Computed values

chromium selenide bromide (CrSeBr) [C2/m, No. 12] by r2SCAN+rVV10 -> unit-cell volume 280.0 Å³, number of atoms in the cell 12
Al3LaSiC4 [I4/m, No. 87] by r2SCAN meta-GGA -> conventional cell volume 892.1 Å³, number of atoms in the cell 72
Ni2CoIr5 [I4/mmm, No. 139] by PET-OMat-S (machine-learned potential) -> volume of the conventional unit cell 213.6 Å³, number of formula units Z 2
Sc2BeSe4 [Fd-3m, No. 227] by r2SCAN meta-GGA -> conventional cell volume 1229 Å³, number of formula units Z 8